Computed values

When CsMgPdCl$_6$ (cesium magnesium palladium chloride) (C2, #5) is calculated with HSE, the max abs(m) in Pd atomic spheres is 0.55 μ_B and the max abs(m) in Cl atomic spheres is 0.14 μ_B.
When chromium antimonate (CrSbO$_4$) (I4$_1$md, #109) is calculated with HSE, the max abs(m) in Cr atomic spheres is 2.44 μ_B.